stannite Cu₂ZnSiSe₄, hole carriers; r2SCAN + SOC (remark: The undoped crystal's own electrons and holes change the coefficient by 10 μV/K or more up to 10¹⁸ per cm³ at 900 K, and the second set's often at heavier doping and lower temperature too. Those values hang on the gap, and on giving electrons and holes the same relaxation time. r2SCAN usually makes a gap too narrow. HSE06 gives these bands a gap of 1.50 eV); 600 K Seebeck coefficient when doped to 1e+18 carriers per cubic centimeter 652 μV K⁻¹; 600 K Seebeck coefficient when doped to 1e+19 carriers per cubic centimeter 456 μV K⁻¹; 600 K Seebeck coefficient when doped to 1e+20 carriers per cubic centimeter 270 μV K⁻¹; 600 K Seebeck coefficient when doped to 1e+21 carriers per cubic centimeter 133 μV K⁻¹
monoclinic Nb₂PdTe₆ (C2/m, no. 12); r2SCAN meta-GGA; net magnetization 0.0 Bohr magnetons per atom